Calculated properties

Crystal, Symmetry, Case, Theory, Longest distance from Cu to its first shell of neighbours [Å], Strain normal to the (010) plane [%]
Sr₂CuO₃, "Immm, orthorhombic", biaxially strained by -1% in the (010) plane, r²SCAN, 1.978, 0.664